{"compound": "SnTe2Zn", "space_group": "P63mc", "method": "r2SCAN+rVV10", "unit cell volume [Å³]": 265.3, "number of atoms in the cell": 8, "volume per atom [Å³]": 33.16}
{"compound": "Sr2Mn3Sb2O2", "space_group": "I4/mmm", "method": "DFT (r2SCAN)", "unit cell volume (Z = 2) [Å³]": 358.4}
{"compound": "HfZr", "space_group": "P-6m2", "method": "DFT (PBEsol)", "unit cell volume [Å³]": 44.10, "number of atoms in the cell": 2}
{"compound": "LiTmSiO4", "space_group": "Pnma", "method": "DFT (r2SCAN)", "volume of the unit cell [Å³]": 324.5, "number of atoms in the cell": 28}